Simulation summary

compound & space group & functional & remark & exothermicity of the reaction with ice [eV per molecule] \\
\hline
USiSe & I4/mmm & r2SCAN & the crystal is unstable & 3.70 \\
U$_3$P$_3$S & R$\bar{3}$ & r2SCAN & the crystal is unstable & 3.43 \\
UCuP$_2$ & I4/mmm & r2SCAN & the crystal is unstable & 1.70 \\
U3P2Se & C2/m & r2SCAN & - & 3.24 \\
UPtGe & R3m & r2SCAN & the crystal is unstable & 3.26 \\